Formula  Space group  Functional  Remark  Result
monoclinic Co2Cs3O5  C2/m, monoclinic  r2SCAN+U  -  volume of the unit cell (20 atoms) 406.2 Å³
orthorhombic FeTl2O2  Ibam, orthorhombic  PBE+U  -  volume of the conventional unit cell (Z = 4) 438.8 Å³
hexagonal Hf4AsN2S  P-6m2, hexagonal  r2SCAN+SOC  -  unit cell volume (Z = 1) 118.0 Å³
tetragonal LiRbO  P4/nmm, tetragonal  PBEsol  doubtful  conventional cell volume (6 atoms) 100.1 Å³; volume per atom 16.68 Å³
NaYSn2Br8  P2/m  r2SCAN+rVV10  -  unit cell volume (Z = 1) 396.4 Å³; volume per atom 33.03 Å³
Co3Cu4Pt  P3m1  PBEsol  -  unit cell volume 93.50 Å³; number of formula units Z 1
orthorhombic Mo2VO6  Pmn21, orthorhombic  r2SCAN+U  -  cell volume (18 atoms) 197.8 Å³; volume per atom 10.99 Å³
orthorhombic Ni2Y7Te2  Imm2, orthorhombic  r2SCAN  -  unit cell volume (Z = 2) 587.4 Å³; volume per atom 26.70 Å³